compound, symmetry, functional, energy of formation [eV per atom]
hexagonal Zr₅Ta, P-62m, r2SCAN, 0.1
orthorhombic ordered SrMg₀.₅Zn₀.₅Cu, Ibam, r2SCAN, -0.1
monoclinic VMn₆Ga₃, P2₁/m, r2SCAN, -0.2
half-Heusler LuPtBi, -, BLYP, -1.0
orthorhombic CsLa₂CuSe₄, Cmcm, r2SCAN+rVV10, -1.8
Ag, Cmmm, r2SCAN+rVV10, 0.1
trigonal FeTi₃S₆, P-31c, r2SCAN, -1.3
rhombohedral ordered ZnS₀.₈Te₀.₂, R3m, PET-MAD-S 1.6 (machine-learned potential), -0.9
tetragonal RbLaFe₄As₄, P4/mmm, r2SCAN, -0.6
Na2Mo3Te3O16, C2, HSE06+D3, -1.6
tetragonal KNb₄O₅F, P4/mmm, r2SCAN, -2.5
monoclinic Pt₃ZnPbSb, Cm, PBEsol, -0.3
trigonal ordered Ti₀.₂₅Zr₀.₇₅SSe, P3m1, rev-vdW-DF2, -1.5
orthorhombic PdSnBi₂, Cmmm, r2SCAN, 0.0
rhombohedral SrPdAu₂, R-3m, r2SCAN, -0.6
trigonal KTlTeCl₆, P-31c, r2SCAN+rVV10, -1.2